Computed values

At the r2SCAN + spin-orbit coupling level, electrons as charge carriers in ordered Mg0.5Cd0.5Te [#122] shows a maximum PF/τ at 300 K of 1.6 ×10¹⁰ W/(m K² s), a maximum PF/τ at 600 K of 4.3 ×10¹⁰ W/(m K² s) and a maximum PF/τ at 900 K of 8.7 ×10¹⁰ W/(m K² s).
According to r2SCAN+rVV10, 2H-VS2 has an energy cost of exfoliation per unit area (ΔE_exf) of 21.7 meV/Å^2 and an exfoliation energy without dispersion correction of 4.11 meV/Å^2.
According to DFT (r2SCAN), NdCu4Hg [#216] has a mean atomic volume of 15.9 Å³/atom.
According to hybrid DFT (HSE06), Ru3Sb2 [#164] has a lowest zone-center optical phonon frequency (negative if imaginary) of 111.8 cm^-1.
According to DFT-PBEsol, SrNiZnAl2 [I4mm] has an electronic DOS in a window of about ±0.2 eV centered on the Fermi energy of 0.617 states/eV per atom, a G_VRH of 32.93 GPa, a VRH Young's modulus of 85.45 GPa, a second-order elastic constant C11 of 101.5 GPa, a second-order elastic constant C12 of 48.62 GPa and a second-order elastic constant C13 of 57.75 GPa.
At the DFT (r2SCAN) level, BaIn4 [I4/mmm] shows a ρ of 6.53 g/cm3.
According to DFT-PBEsol, Ir substituting for Co (12-fold site) in La2YCo9 [C2/m] (1 in 27) has an electronic DOS in a window of about ±0.4 eV centered on the Fermi energy of 1.379 states/eV per atom, a spin polarization P close to the Fermi level of -54.24 %, a total spin moment per cell of 27.94 μB and a max. atomic spin moment m_s of 1.443 μB.
At the DFT-PBEsol level, Cs2SeF4Cl2 [I4/m] shows a mean atomic volume of 28.4 Å³/atom.
At the DFT (r2SCAN) level, CuGa2Se4 [#121] shows an Im ε_inter at ħω = 0.5 eV of 9.4, an Im ε_inter at ħω = 0.75 eV of 4.5, an Im ε_inter at ħω = 1 eV of 0.91, an Im ε_inter at ħω = 1.25 eV of 0.97, an Im ε_inter at ħω = 1.5 eV of 2.2 and an Im ε_inter at ħω = 2 eV of 1.3.
According to r2SCAN+U, SrMnF5 [#15] has an effective mass of electrons of 11.00 m0.
At the r2SCAN with HSE06 band edges level, a S substitutional on N in NaPO3NH3 [#173] shows a charge-state transition level (−1/+1) referenced to the VBM of 4.13 eV and a charge-state transition level (−1/+1) under the CBM of 2.93 eV.
According to B1WC, NaGaTe2 [#115] has a photon energy at which the absorption coefficient reaches 10 μm⁻¹ of 3.021 eV, a R(589 nm) of 20.83 %, an index of refraction n for 589 nm light of 2.659, a 589 nm extinction coefficient of 0.219, an index of refraction n for 193 nm light of 2.024 and a 193 nm extinction coefficient of 1.944.
At the r2SCAN+U+rVV10 level, Rb3LiMn2Br8 [#164] shows a number of electrons in occupied 4p states per Rb atom of 6.0, a Rb 4p-band center vs. VBM (occupied states) of -9.67 eV, a number of electrons in occupied 3d states per Mn atom of 5.2, a Mn 3d-band center vs. VBM (occupied states) of -2.87 eV, a number of electrons in occupied 4p states per Br atom of 5.7 and a Br 4p-band center vs. VBM (occupied states) of -1.56 eV.
According to DFT (r2SCAN), Ca2Ag6Ga [#166] has a mean atomic volume of 20.7 Å³/atom.
According to r2SCAN+rVV10, Rb2CuHgBr5 [#36] has a copper electric field gradient (V_zz) of 3.52 ×10²¹ V/m², an electric field gradient asymmetry η at the copper nucleus of 0.63, an abs(C_Q) for Cu of 18.7 MHz and a max. NQR freq. (Cu) of 9.96 MHz.
At the DFT (r2SCAN) level, BaPtO2 [#63] shows an abs(C_Q) for O of 7.60 MHz and a max. NQR freq. (O) of 2.27 MHz.
At the r2SCAN+rVV10 level, CsCe(BO3)(CN2) [#2] shows an E_f of -1.96 eV/atom.
According to hybrid DFT (HSE06), BaTcO3 [#186] has a computed band gap E_g of 2.64 eV.
At the r2SCAN+U level, Fe5Si3O12 [#9] shows a m*_DOS (electrons) of 6.3 m0, an electron effective density of states (Nc) at 300 K of 3.9e+20 cm⁻³, a gap to the next-higher conduction band in the same spin channel of 0.00 eV, an energy separation to the opposite-spin conduction band minimum of 0.05 eV, a hole effective mass of 35 m0 and a hole density-of-states effective mass of 14 m0.
According to SevenNet-l3i5 (machine-learned potential), Nb3WO8 [#221] ([111] axis strained uniaxially by +0.8%) has a lowest zone-center optical phonon frequency (negative if imaginary) of -199.2 cm^-1.
According to DFT (r2SCAN), BiGaTeO6 [#163] has a mean atomic volume of 12.8 Å³/atom.
According to r2SCAN + spin-orbit coupling, p-type conduction in K2MgF4 [#139] (remark: The holes are so heavy that they may hop rather than move in bands, which the calculation assumes) has a thermopower S with 1e+18 carriers/cm³ at 300 K of 764 uV/K, a thermopower S with 1e+19 carriers/cm³ at 300 K of 566 uV/K, a thermopower S with 1e+20 carriers/cm³ at 300 K of 369 uV/K and a thermopower S with 1e+21 carriers/cm³ at 300 K of 187 uV/K.
According to DFT (r2SCAN), CsHIF7 [#2] has an elastic tensor component C11 of 18.4 GPa, an elastic tensor component C12 of 9.3 GPa, an elastic tensor component C13 of 11.6 GPa, an elastic tensor component C22 of 24.8 GPa, an elastic tensor component C23 of 8.5 GPa and an elastic tensor component C33 of 24.6 GPa.
According to hybrid DFT (HSE06), KNa3Sn4O4F12 [#26] has a computed band gap E_g of 4.85 eV.